DFT results

formula	space group	method	result
samarium rhodium boride (SmRh₃B)	#221	PET-OMat-S (machine-learned potential)	unit-cell volume (Z = 1) 75.62 Å³
intermetallic MgNiAl₄	#63	r2SCAN meta-GGA	unit-cell volume 389.5 Å³; number of atoms in the cell 24
intermetallic FeAu₅	#65	HSE06 hybrid DFT	unit-cell volume 205.6 Å³; number of atoms in the cell 12; volume per atom 17.13 Å³
Ag₂HgGeS₂Te₂	#39	PET-OMat-S (machine-learned potential)	unit-cell volume (32 atoms) 909.5 Å³
radium cerium uranium oxide (Ra₂CeUO₆)	#225	r²SCAN+U	unit-cell volume (Z = 4) 730.0 Å³; volume per atom 18.25 Å³
NiPS	#14	r²SCAN+rVV10	unit-cell volume 172.0 Å³; number of atoms in the cell 12
Hf₃Ni₃Ge₂Si	#189	BEEF-vdW	unit-cell volume 137.5 Å³; number of formula units Z 1
potassium lithium hafnium telluride (K₂Li₂HfTe₄)	#12	DFT (PBEsol)	unit-cell volume (18 atoms) 521.3 Å³
lithium magnesium vanadium oxide (LiMgVO₄)	#148	r²SCAN+U	unit-cell volume (hexagonal axes, 126 atoms) 1643 Å³
Cd₂PbS₂Te	#44	HISS	unit-cell volume 359.8 Å³; number of atoms in the cell 12
intermetallic Nb₅Mo₄Ru	#123	r2SCAN meta-GGA	unit-cell volume 165.3 Å³; number of formula units Z 1
ordered Cs₂Te₀.₅Se₀.₅	#123	r2SCAN meta-GGA	unit-cell volume 329.5 Å³; number of atoms in the cell 6